Computed values

Crystal  Symmetry  Method  Remark  Result  measured
triclinic Rb$_{2}$TiSe$_{3}$ (rubidium titanium selenide)  P$\bar{1}$  r2SCAN+rVV10  -  energy above hull 16 meV/atom; cohesive energy 3.90 eV/atom; density 3.69 g/cm³  -
Tl2CaPaTe4  P2/m  r2SCAN+rVV10  -  energy above hull 22 meV/atom; cohesive energy 3.98 eV/atom; density 7.05 g/cm³; formation energy with spin-orbit coupling -0.975 eV/atom  -
monoclinic NaMn$_{3}$(HPO$_{4}$)$_{2}$(PO$_{4}$)  C2/c  r2SCAN+U  -  energy above hull 0.0 meV/atom; density 3.45 g/cm³  -
Na2MnFe2(PO4)3  C2/c  r2SCAN+U  -  energy above hull 0.0 meV/atom; density 3.72 g/cm³  -
rhombohedral Lu$_{3}$Mg$_{2}$VS$_{8}$ (lutetium magnesium vanadium sulfide)  R$\bar{3}$m  r²SCAN  -  energy above hull 39 meV/atom; cohesive energy 5.11 eV/atom; density 4.67 g/cm³  -
tetragonal Cs$_{3}$Rb$_{2}$Cl$_{3}$F$_{2}$  I4/mmm  r2SCAN+rVV10  -  energy above hull 76 meV/atom; cohesive energy 3.47 eV/atom; density 3.36 g/cm³  -
rhombohedral SrS$_{2}$O$_{6}$  R3  r2SCAN+rVV10  -  energy above hull 138 meV/atom; cohesive energy 4.68 eV/atom; density 2.50 g/cm³  -
monoclinic Ag$_{5}$Co$_{2}$F$_{12}$ (silver cobalt fluoride)  C2/m  r2SCAN+U  -  energy above hull 21 meV/atom; density 5.44 g/cm³  -
cubic CrAmCmHfO$_{6}$  F$\bar{4}$3m  r2SCAN+U  -  energy above hull 172 meV/atom; density 10.76 g/cm³; net moment 3 μB per formula unit; formation energy with spin-orbit coupling -3.147 eV/atom  -
orthorhombic Cs$_{2}$NiSb$_{2}$ (cesium nickel antimonide)  Cmcm  r2SCAN+rVV10  -  energy above hull 28 meV/atom; cohesive energy 2.88 eV/atom; density 5.17 g/cm³; formation energy with spin-orbit coupling -0.471 eV/atom  -
rhombohedral Cs$_{2}$CeNp$_{3}$O$_{12}$ (cesium cerium neptunium oxide)  R$\bar{3}$m  r²SCAN  -  energy above hull 3 meV/atom; cohesive energy 5.93 eV/atom; density 6.30 g/cm³; formation energy with spin-orbit coupling -3.065 eV/atom  -
monoclinic Ca$_{2}$VO$_{3}$(AsO$_{4}$)  Cm  r²SCAN  -  energy above hull 0.0 meV/atom; cohesive energy 5.52 eV/atom; density 3.30 g/cm³  -
monoclinic KCuScF$_{6}$ (potassium copper scandium fluoride)  C2  r2SCAN+U  -  energy above hull 48 meV/atom; density 3.02 g/cm³  -
rhombohedral CoFe$_{3}$Sb$_{2}$(PO$_{4}$)$_{6}$  R3  r2SCAN+U  -  energy above hull 73 meV/atom; density 3.66 g/cm³; formation energy with spin-orbit coupling -2.083 eV/atom  -
monoclinic CaMgTi$_{2}$O$_{6}$ (calcium magnesium titanium oxide)  C2/c  r²SCAN  -  energy above hull 91 meV/atom; cohesive energy 6.27 eV/atom; density 3.10 g/cm³  -
MgHfWO6  P42nm  r²SCAN  -  energy above hull 66 meV/atom; cohesive energy 6.65 eV/atom; density 7.73 g/cm³; formation energy with spin-orbit coupling -2.963 eV/atom  -
monoclinic LiTl$_{3}$V$_{2}$Cl$_{9}$ (lithium thallium vanadium chloride)  C2/m  r2SCAN+U  -  energy above hull 27 meV/atom; density 4.77 g/cm³; formation energy with spin-orbit coupling -1.428 eV/atom  -
triclinic C$_{13}$H$_{4}$BF$_{10}$NO$_{2}$S  P$\bar{1}$  r2SCAN+rVV10  -  energy above hull 449 meV/atom; cohesive energy 5.08 eV/atom; density 2.08 g/cm³  -
trigonal CaMg$_{2}$N$_{2}$ (calcium magnesium nitride)  P$\bar{3}$m1  r²SCAN  -  energy above hull 0.0 meV/atom; cohesive energy 4.00 eV/atom; density 2.96 g/cm³  -
LiSmP4O12  C2/c  r²SCAN  4f levels left out  energy above hull 0.0 meV/atom; density 3.48 g/cm³  -
monoclinic Fr$_{3}$SiTe$_{3}$  C2/m  r2SCAN+rVV10  -  energy above hull 0.0 meV/atom; density 5.47 g/cm³; formation energy with spin-orbit coupling -0.960 eV/atom  -
monoclinic Na$_{3}$Mn$_{2}$SbO$_{6}$  C2/m  r2SCAN+U  -  energy above hull 0.0 meV/atom; density 4.69 g/cm³; formation energy with spin-orbit coupling -1.963 eV/atom  -
tetragonal RbGdTe$_{4}$ (rubidium gadolinium telluride)  P4/nbm  r2SCAN+rVV10  -  energy above hull 0.0 meV/atom; cohesive energy 3.63 eV/atom; density 5.90 g/cm³; formation energy with spin-orbit coupling -1.100 eV/atom  -
beta-quartz GeO$_{2}$  -  r²SCAN  -  energy above hull 134 meV/atom; cohesive energy 4.87 eV/atom; density 3.55 g/cm³  GeO2 (phase not stated): cohesive energy = 340.9 kcal/mol, density = 4.28 g/cm³
rhombohedral Sr$_{3}$RhO$_{6}$ (strontium rhodium oxide)  R$\bar{3}$  r²SCAN  -  energy above hull 45 meV/atom; cohesive energy 4.92 eV/atom; density 4.85 g/cm³  -
orthorhombic KCeCuTe$_{3}$ (potassium cerium copper telluride)  Cmcm  r2SCAN+rVV10  -  energy above hull 18 meV/atom; cohesive energy 3.94 eV/atom; density 5.46 g/cm³; formation energy with spin-orbit coupling -1.123 eV/atom  -
orthorhombic BaSc$_{2}$Te$_{4}$ (barium scandium telluride)  Pnma  r2SCAN+rVV10  -  energy above hull 0.0 meV/atom; cohesive energy 4.62 eV/atom; density 5.49 g/cm³; formation energy with spin-orbit coupling -1.657 eV/atom  -
PrLaLi2O2Te2  P4mm, #99  r²SCAN  4f levels left out  energy above hull 3 meV/atom; density 5.61 g/cm³; formation energy with spin-orbit coupling -2.447 eV/atom  -
monoclinic AgCd$_{2}$InS$_{4}$ (silver cadmium indium sulfide)  Cm  r2SCAN+rVV10  -  energy above hull 27 meV/atom; cohesive energy 3.24 eV/atom; density 4.85 g/cm³  -
CsGaBP2O8(OH)  P21/c  r²SCAN  -  energy above hull 0.0 meV/atom; cohesive energy 5.28 eV/atom; density 3.67 g/cm³  -
monoclinic SrF$_{4}$ (strontium fluoride)  C2/m  r²SCAN  -  energy above hull 78 meV/atom; cohesive energy 3.55 eV/atom; density 3.96 g/cm³  -
NaPb2PuCl8  P2/m  r2SCAN+rVV10  -  energy above hull 68 meV/atom; cohesive energy 3.65 eV/atom; density 4.47 g/cm³; formation energy with spin-orbit coupling -1.798 eV/atom  -